Calculations on the Mg-Mn-Rh compound MgMnRh2 [#123] with DFT (r2SCAN) yield a total spin moment per formula unit of 0.00 μB.